DFT results

AM05 predicts that Zr2RuSi2 (Immm) has a unit cell volume of 164.2 Å³ and a number of atoms in the cell of 10.
PET-MAD-S 1.6 (machine-learned potential) gives orthorhombic MoTa3C4 (Pmmm) a unit cell volume (8 atoms) of 87.22 Å³ and a volume per atom of 10.90 Å³.
r²SCAN predicts that triclinic Ag2BeGeTe3Se (P1) has a unit cell volume (Z = 1) of 217.8 Å³.
PET-OMat-S (machine-learned potential) predicts that monoclinic Pt10Mn (C2/m) has a unit cell volume of 339.1 Å³ and a number of atoms in the cell of 22.